First-principles data

1. Sc$_7$GeS$_5$ [Cmcm]: r2SCAN cell volume V 964.6 Å³, number of formula units Z 4
2. Al$_4$NPAs$_2$ [P3m1]: PBEsol cell volume V 151.1 Å³, number of atoms in the cell 8
3. Co$_2$AgSi$_4$ [R-3m]: r2SCAN cell volume V (hexagonal axes, Z = 3) 296.5 Å³, volume per atom 14.12 Å³
4. W$_2$RhAg [I4/mmm]: r2SCAN cell volume V (8 atoms) 122.7 Å³, volume per atom 15.34 Å³
5. Li4CdN2 [C2/m]: LDA cell volume V (14 atoms) 148.3 Å³
6. Ba$_2$Ru$_3$Ga$_8$ [C2/m]: SCAN cell volume V 565.5 Å³, number of formula units Z 2, volume per atom 21.75 Å³
7. MgScGa2 [P4/mmm]: r2SCAN+D3(BJ)-ATM cell volume V (4 atoms) 70.70 Å³
8. HfTaSb$_2$ [P2$_1$]: HSE06 cell volume V 165.6 Å³, number of formula units Z 2, volume per atom 20.71 Å³
9. calcite-type FeBO$_3$: HSE06 cell volume V (hexagonal axes, 30 atoms) 268.5 Å³
10. FeCl$_2$·2H$_2$O [C2/m]: r2SCAN+U+rVV10 cell volume V 217.8 Å³, number of atoms in the cell 18
11. In$_2$Ga$_2$NAs$_3$ [P3m1]: PET-OMat-S (machine-learned potential) cell volume V 188.8 Å³, number of formula units Z 1
12. Pd$_2$InSb [P4/mmm]: PBEsol cell volume V 72.17 Å³, number of formula units Z 1
13. Y$_2$MgNi$_2$ [Immm]: r2SCAN cell volume V 199.1 Å³, number of formula units Z 2
14. Li$_2$MgPb [P6$_3$/mmc]: MACE-MPA-0 (machine-learned potential) cell volume V 181.8 Å³, number of formula units Z 2
15. Ga2AlNSb2 [Imm2]: PET-MAD-S 1.6 (machine-learned potential) cell volume V 254.4 Å³, number of formula units Z 2
16. B2 CoGa [Pm-3m]: LAK cell volume V 24.01 Å³, number of atoms in the cell 2
17. VRh$_2$Be [Fm-3m]: PBEsol cell volume V (16 atoms) 193.0 Å³
18. A15 Nb$_3$Sn: HSEsol cell volume V (Z = 2) 144.2 Å³
19. fcc Rh: HISS cell volume V (4 atoms) 53.54 Å³
20. Nb$_3$Si$_2$ [P4/mbm]: r2SCAN cell volume V 158.5 Å³, number of formula units Z 2
21. GeSiC2 [P-4m2]: MACE-MPA-0 (machine-learned potential) cell volume V 45.73 Å³, number of formula units Z 1
22. B$_5$AlN$_3$Sb$_3$ [Pm]: PET-OMAD-S (machine-learned potential) cell volume V (Z = 1) 178.6 Å³, volume per atom 14.89 Å³
23. post-perovskite MgSiO$_3$: r2SCAN+D3(BJ)-ATM cell volume V (20 atoms) 161.3 Å³
24. Nb$_3$Cr$_8$Zn [P3m1]: HISS cell volume V 157.4 Å³, number of formula units Z 1, volume per atom 13.11 Å³